Q: What does r2SCAN + spin-orbit coupling give for C5H7N3OS (P-1, triclinic)?
A: The bandgap (r2SCAN, SOC included) is 4.12 eV.

Task: estimate the r2SCAN+rVV10 result for YBi2 (I4/mcm, tetragonal).
Answer: avg. Bader charge (Y) 1.65 e and avg. Bader charge (Bi) -0.82 e

Task: estimate the G₀W₀@r2SCAN result for Ta3N5 (Cmcm) (on the r2SCAN structure).
Answer: computed VBM–CBM gap 2.19 eV

Task: estimate the r2SCAN result for gahnite (zinc aluminate) (-0.75% strain applied along the [111] axis).
Answer: lowest zone-centre optic mode frequency (negative when imaginary) 193.8 cm-1, orientationally averaged electronic relative permittivity εr,∞ 3.220, polarization-averaged long-wavelength refractive index 1.794 and birefringence (ne − no) -0.005
Experimentally, unstrained ZnAl2O4 (gahnite, Fd-3m) has a refractive index of 1.78 (at 589 nm).